Calculated properties

Compound; Symmetry; System; Method; Result
cubic Ba2 O9 Ru3; I23; double counting: following, bands: r2scan, kelvin: 600; r2SCAN+DMFT at 600 K; minimum of the magnetic-ion character at the VBM and at the CBM (DMFT, 0 if gapless or if the gap is set by a wide band) 0.00 %
orthorhombic K4 O9 Si3 Sr1; Ama2; -; r2SCAN; "powder d_eff 0.14 pm/V; max. d_SHG (all polarizations parallel) 0.24 pm/V; Miller's delta 0.040 pm/V"
Y10SiSb5; Pmc21; -; r2SCAN+rVV10; spin contribution to the total magnetic moment with SOC 1.03 μB per formula unit
zircon gadolinium vanadate; -; -; r2SCAN; "average phonon frequency of the Gd atoms 134 cm-1; average phonon frequency of the V atoms 431 cm-1; average phonon frequency of the O atoms 427 cm-1"
tetragonal Ge4 Mg1 Ni3 Sr2; P4̄m2; -; r2SCAN; "unsigned quadrupole coupling constant (QCC) of Mg 0.365 MHz; Mg NQR frequency ν_NQR (highest line) 0.109 MHz"
NbPd2Zn3; P4/mmm; -; r2SCAN; "absorptive part of the interband relative permittivity at 3 eV 16; absorptive part of the interband relative permittivity at 5 eV 7.0"
triclinic Bi1 O5 Sr1 V1; P1̄; (1 0 2̄) slab; r2SCAN; surface ionization potential 6.65 eV
monoclinic In5 Ru2 Y4; P2/m; -; r2SCAN; "mean atoms-in-molecules (AIM) charge on Y 1.53 e; mean atoms-in-molecules (AIM) charge on Ru -1.58 e; mean atoms-in-molecules (AIM) charge on In -0.59 e"
Zr3Rh2PdZnAl2; Amm2; -; r2SCAN; "electron occupation of the 3d subshell per zinc atom 9.9; DOS-weighted average of E − EF over occupied Zn 3d states -7.20 eV; electron occupation of the 3p subshell per aluminum atom 2.3; DOS-weighted average of E − EF over occupied Al 3p states -2.87 eV"
NaInHfGeTe6; C2; no spin; r2SCAN+rVV10; formation energy from the elements -0.48 eV atom⁻¹
hexagonal Al1 Ti2; P6₃/mmc; (101̄0) slab, t_film = 11.7 Å; PBEsol; surface energy σ 2.43 J/m²
monoclinic Ag1 Y2 Zn2; C2/m; -; r2SCAN; "mean Bader basin volume V_Bader of Y 18.2 Å^3; mean Bader basin volume V_Bader of Ag 25.2 Å^3; mean Bader basin volume V_Bader of Zn 24.2 Å^3"
triclinic C1 Eu2 O7 V1; P1̄; 151Eu Mössbauer parameters; r2SCAN; mean isomer shift δ with respect to EuF₃ -6.4 mm/s
orthorhombic In4 N1 Sb3; Pmm2; -; r2SCAN; formation energy from the elements -0.02 eV atom⁻¹
CsZnScS3; R3m; -; r2SCAN+rVV10; "frequency of the highest optical mode at q = 0 neglecting LO–TO splitting 379 cm-1; frequency of the most intense IR-active mode 230 cm-1; relative contribution of the strongest band to the total infrared intensity 60 %; maximum IR mode intensity 1583 km/mol per formula unit; volume-normalised total infrared band strength 18.81 km/mol per Å³"
Na4Sn3S8; C2/c; -; the study of doping limits (r2SCAN+rVV10, against HSE06's band edges); "n-type pinning energy below the CBM 0.42 eV; p-type pinning level E_pin − E_VBM 0.75 eV; larger of the n-type and p-type doping limits 0.75 eV"